Computed values

formula, system, theory, thermoelectric power for 10²⁰ electrons/cm³ at 900 K assuming a relaxation time inversely proportional to the density of states [uV/K], thermoelectric power for 10²⁰ holes/cm³ at 900 K in the DOS scattering model [uV/K]
zinc-blende ZnS, "temperature: 900, doping: 20", scattering in proportion to the density of states in r2SCAN, -43, 298